{"compound": "La₂AgCu", "space_group": "Pmc2₁, #26", "method": "MACE-MPA-0 (machine-learned potential)", "unit-cell volume (8 atoms) [Å³]": 215.2}
{"compound": "Nb₂Co₂GaAs", "space_group": "I4̄2d, #122", "method": "GGA-PBEsol", "unit cell volume (Z = 4) [Å³]": 358.9}
{"compound": "Cu₆AuSn", "space_group": "P6̄m2, #187", "method": "LDA", "cell volume V (8 atoms) [Å³]": 103.2}
{"compound": "K₃BiTe₃", "space_group": "P2₁3, #198", "method": "HSE06+D3", "unit cell volume [Å³]": 999.6, "number of atoms in the cell": 28, "volume per atom [Å³]": 35.70}
{"compound": "bcc wolfram", "method": "GGA-PBE", "cell volume (2 atoms) [Å³]": 32.24}
{"compound": "Pt₂AgHg₂", "space_group": "R3̄m, #166", "method": "GGA-PBEsol", "unit cell volume (hexagonal axes, Z = 3) [Å³]": 264.8}
{"compound": "InGa₂AlSb₄", "space_group": "Cm, #8", "method": "GGA-PBE", "conventional cell volume (16 atoms) [Å³]": 506.0, "volume per atom [Å³]": 31.63}
{"compound": "La₅AgS₈", "space_group": "I4̄, #82", "method": "r²SCAN+rVV10", "volume of the conventional unit cell (Z = 2) [Å³]": 656.3}
{"compound": "HfZr₃S₈", "space_group": "P2/m, #10", "method": "rVV10", "unit cell volume [Å³]": 275.8, "number of formula units Z": 1}
{"compound": "MgZnO₂", "space_group": "Cmmm, #65", "method": "GGA-PBEsol", "conventional cell volume [Å³]": 197.7, "number of formula units Z": 4}
{"compound": "Sc₂SnTe₄", "space_group": "C2/m, #12", "method": "r²SCAN+rVV10", "unit cell volume [Å³]": 445.1, "number of atoms in the cell": 14}
{"compound": "Cs4Al2O4(O2)", "space_group": "P-1", "method": "r²SCAN", "volume of the conventional unit cell (24 atoms) [Å³]": 519.6}
{"compound": "Li₄Se₃S", "space_group": "P3m1, #156", "method": "r²SCAN", "volume of the unit cell [Å³]": 149.7, "number of atoms in the cell": 8}
{"compound": "NiMoO3F2", "space_group": "Cmcm", "method": "PBE+U", "unit-cell volume (Z = 4) [Å³]": 361.5, "volume per atom [Å³]": 12.91}
{"compound": "Li₂MgSiS₄", "space_group": "Pmn2₁, #31", "method": "r²SCAN+rVV10", "volume of the conventional unit cell [Å³]": 318.2, "number of atoms in the cell": 16}
{"compound": "HgI2Cl", "space_group": "P1", "method": "r²SCAN+rVV10", "unit cell volume (8 atoms) [Å³]": 287.1, "volume per atom [Å³]": 35.89}